Computed values

At the hybrid DFT (HSE06) level, CdNaK2Cl5 [Cmc21] shows a calculated least direct gap of 5.09 eV and a calculated band gap with spin-orbit coupling of 5.08 eV.
According to DFT (r2SCAN), PdScAs [Pnma] has an elastic constant (C11) of 185 GPa, an elastic constant (C12) of 93.8 GPa, an elastic constant (C13) of 79.4 GPa, an elastic constant (C22) of 206 GPa, an elastic constant (C23) of 109 GPa and an elastic constant (C33) of 234 GPa.
According to DFT (r2SCAN), the Ag2SrGeSi(112) surface [I4mm] (terminated by Ge over SrAg2 and, on the other side, terminated by Si over SrAg2) has a mean surface energy of 0.84 J/m² and a mean tensile surface stress averaged over directions of 0.3 N/m.
At the Boltzmann equation in r²SCAN level, ordered Cd0.5Zn0.5Te0.5S0.5 [Pca21] shows a share of the lattice thermal conductivity that is tunnelling between modes at 300 K by the Boltzmann equation in r2SCAN of 2.80 %, a ratio of the best direction's lattice thermal conductivity to the worst's at 300 K by the Boltzmann equation in r2SCAN of 1.26, a lattice thermal conductivity in its worst direction at 300 K by the Boltzmann equation in r2SCAN of 3.02 W/(m K), a mean width of the phonons, as a share of their frequency, at 300 K by the Boltzmann equation in r2SCAN of 1.66 % and a mean lattice thermal conductivity in r2SCAN at 300 K of 3.5 W/(m K).